Calculated properties

CaScCu2Ga2 (P-3m1); r²SCAN; abs. cross section per particle volume (small sphere in water, 400–700 nm): 19 μm²/μm³; abs. cross section per particle volume (small sphere in water, 700–1350 nm): 6.3 μm²/μm³
Y2HfIr2In3 (Amm2); r²SCAN; abs. cross section per particle volume (small sphere in water, 400–700 nm): 17 μm²/μm³; abs. cross section per particle volume (small sphere in water, 700–1350 nm): 4.6 μm²/μm³
HfZrCS (P-3m1); r²SCAN; abs. cross section per particle volume (small sphere in water, 400–700 nm): 22 μm²/μm³; abs. cross section per particle volume (small sphere in water, 700–1350 nm): 5.4 μm²/μm³
ScCuGa2 (Pnma); r²SCAN; abs. cross section per particle volume (small sphere in water, 400–700 nm): 11 μm²/μm³; abs. cross section per particle volume (small sphere in water, 700–1350 nm): 3.3 μm²/μm³